DFT results

ZnF3 in R-3c; r²SCAN; conventional cell volume (hexagonal axes): 285.6 Å³; number of atoms in the cell: 24
Ag3 Co2 Cu1 in P2/m; PET-OMat-S (machine-learned potential); conventional cell volume (6 atoms): 88.31 Å³
HfCo2Cu in P4/mmm; rVV10; conventional cell volume (4 atoms): 53.33 Å³
Ga5InN4As2 in P3m1; PBEsol; conventional cell volume: 180.9 Å³; number of atoms in the cell: 12